Calculated properties

r²SCAN gives the (211) surface of Ta2IrB2 (P4/mbm) a surface energy per unit area of 2.9 J/m^2.
HSE06 gives a N–In defect pair (NO–InZn) in zinc monoxide an E_bind (positive if bound) for In_Zn• + N_O× → (In_Zn–N_O)• of 0.10 eV and an E_bind (positive if bound) for In_Zn• + N_O′ → (In_Zn–N_O)× of 0.91 eV.
PET-OMat-S (machine-learned potential) gives Al6N5As (P31m) a lowest ω_opt(Γ) (< 0 if imaginary) of 167.4 cm-1, an orientation-averaged phonon thermal conductivity at room temperature of 35.10 W/m·K, a phonon thermal conductivity κph in the plane normal to c at room temperature of 32.25 W/m·K, a κL,c(300 K) of 40.81 W/m·K and a mean κ_lat of the monoisotopic crystal at room temperature of 35.11 W/m·K.
r²SCAN predicts that CaAg2V4O12 (P4/nbm) (at 600 K) has a median mean free path of heat-carrying phonons of 2.8 nm, a median group speed of heat-conducting phonon modes of 2.1 km s⁻¹ and a thermal-conductivity-weighted median phonon lifetime of 1.8 ps.
r²SCAN+rVV10 gives TaVCSe2 (P3m1) a magnitude of the V spin magnetic moment with spin-orbit coupling of 0.26 μ_B.
r²SCAN predicts that RuRh5Pt2 (I4/mmm) has a L* (CIELAB colour) of 92, a CIE a* of -1, a CIE b* of 2 and a CIELAB chroma C* of 2.
PBEsol+DMFT predicts that Zr2IrRu3 (R-3m) (-0.75% biaxial strain in the (0001) plane) has a maximum PM-phase persistent d-shell moment of 0.179 μ_B, a maximum short-time (τ = 0) d-shell moment of 1.561 μ_B and a quasiparticle mass renormalization of 1.165.
r²SCAN+rVV10 predicts that CsCrP2O2Se4S (C2) has a mean Bader effective charge QB of Cs of 0.86 e, a mean Bader effective charge QB of Cr of 1.28 e, a mean Bader effective charge QB of P of 1.37 e, a mean Bader effective charge QB of O of -1.47 e, a mean Bader effective charge QB of Se of -0.36 e and a mean Bader effective charge QB of S of -0.51 e.
r²SCAN predicts that the (110) surface of LaAlO3 (Imma) (ending in half a plane of LaO3 over Al) has an outward displacement of the outermost La atoms relative to the slab centre of 0.07 Å.
r²SCAN+rVV10 predicts that BaAs (P-62m) (at 300 K) has a lattice thermal conductivity of 2.3 W/m·K, a lattice thermal conductivity κ_pure of isotopically pure material of 2.3 W/m·K, a κL at 100 nm grain size of 1.7 W/m·K, a thermal diffusivity due to phonons of 2.0 mm²/s, a CV/V of 1.13 MJ/(m³ K) and an anharmonic linewidth/frequency (heat-capacity-weighted, %) of 1.7.
r²SCAN+U gives potassium vanadium trioxide (Pbcm) a shear modulus of elasticity of 11 GPa and an elastic modulus of 31 GPa.
r²SCAN gives Mn3B4 (Immm) an interband part of Im ε(ω) at a photon energy of 0.5 eV of 57, an interband part of Im ε(ω) at a photon energy of 0.75 eV of 40, an interband part of Im ε(ω) at a photon energy of 1 eV of 31, an interband part of Im ε(ω) at a photon energy of 1.25 eV of 26, an interband part of Im ε(ω) at a photon energy of 1.5 eV of 24 and an interband part of Im ε(ω) at a photon energy of 2 eV of 20.
r²SCAN with spin–orbit coupling gives Ba6Te5Se (C2/m) a S (undoped, 900 K) of -342 μV/K.
G0W0@r²SCAN predicts that YVO4 (I41/amd) has a calculated difference between the direct and fundamental G0W0 band gaps without excitonic effects of 0.00 eV.
MACE-MPA-0 (machine-learned potential) predicts that NbMoNi4Si6 (Pm) (remark: doubtful: it relaxed to a cell whose proportions differ from the given one's by over 8%) has an E_f of -0.3 eV atom⁻¹.
rev-vdW-DF2 predicts that 1T-chromium disulfide has a net magnetization of 0.7 μB per atom.
r²SCAN predicts that Ga on Ge's site next to Si on Ge's site in diamond-cubic Ge (Fd-3m) has an E_bind (positive if bound) for Ga_Ge′ + Si_Ge× → (Ga_Ge–Si_Ge)′ of -0.03 eV.
HSEsol gives ordered GeTe0.5S1.5 (C2) (-0.5% uniaxial strain along [010]) a calculated minimum vertical band gap of 2.658 eV and a median optical transition energy E_med of 5.962 eV.
HSE06 predicts that N replacing O (NO) in ordered Mg0.25Zn0.75O (Cm) (site 2a at 0.31 0 0.3) (remark: further charges may be stable) has an acceptor ionization energy (0/1−) of 1.64 eV and a (0/1−) level's depth below the conduction band minimum of 1.44 eV.
r²SCAN+U predicts that LiSnVCl6 (P-31c) has a net magnetization of 0.0 μB per atom.
r²SCAN gives Mg2Si (Pnma) an a-axis plasma energy of 2.4 eV, an ωp (E ∥ b) of 2.3 eV and a ħω_p,c of 1.8 eV.
r²SCAN gives Sr3Nb4O12 (Im-3) a shear modulus of elasticity of 105 GPa, an elastic modulus of 265 GPa, a Poisson's coefficient ν of 0.26, a density of 5.37 g/cm³, a bulk modulus under hydrostatic loading of 185 GPa and a universal anisotropic index of 0.25.
r²SCAN gives C40 tantalum digermanide (remark: metallic, and in good metals electrons carry most of the heat) a K/G of 1.40, a longitudinal sound velocity vL of 5.32 km s⁻¹, a transverse sound velocity of 3.22 km s⁻¹, an average sound velocity of 3.55 km s⁻¹, a TD of 420 K and a κ_min of 1.0 W/m·K.
r²SCAN gives the (110) surface of CaWON2 (Pmc21) (ending in O over N) an outward displacement of the outermost O atoms relative to the slab centre of 0.05 Å.
r²SCAN predicts that the (21-31) surface of BaAu5 (P6/mmm) has a surface energy per unit area of 0.8 J/m^2.
r²SCAN+U predicts that CuFe3(PO4)4 (Pm) has an average volume per atom of 12 Å^3/atom.
r²SCAN gives Ca2CdTeO6 (P21/c) a Fröhlich coupling constant α for electrons of 2.07, a polaron binding energy for electrons of 119 meV, a polaron-renormalized electron effective mass of 0.65 m0 and a ⟨ħω_LO⟩ of 56 meV.
HSE06 with spin–orbit coupling predicts that the In0.25Ga0.75As0.6875P0.3125/Al0.25Ga0.75As0.5P0.5 heterojunction grown on GaAs(001) has a band offset CBM(Al0.25Ga0.75As0.5P0.5) − CBM(In0.25Ga0.75As0.6875P0.3125) of 0.276 eV, a band offset VBM(In0.25Ga0.75As0.6875P0.3125) − VBM(Al0.25Ga0.75As0.5P0.5) of 0.224 eV, a calculated bandgap of In0.25Ga0.75As0.6875P0.3125 of 1.308 eV and a calculated bandgap of Al0.25Ga0.75As0.5P0.5 of 1.807 eV.
r²SCAN gives Gd2Ir2Be (Immm) a L* (CIELAB colour) of 74, a CIE a* of -2, a CIE b* of 0.00 and a CIELAB chroma C* of 2.
r²SCAN+rVV10 gives Na3TmI6 (C2) a ΔE(VB1–VB2) of 0.00 eV.
r²SCAN+rVV10 gives barium hexachloroplatinate(IV) (C2/c) an average volume per atom of 27 Å^3/atom.
HSE06 with spin–orbit coupling predicts that electrons in Y2Ti4O11 (C2/c) (remark: The electrons are so heavy that they may hop rather than move in bands, which the calculation assumes) has a S (900 K, doping 1e+18 cm⁻³) of -827 μV/K, a S (900 K, doping 1e+19 cm⁻³) of -629 μV/K, a S (900 K, doping 1e+20 cm⁻³) of -431 μV/K and a S (900 K, doping 1e+21 cm⁻³) of -232 μV/K.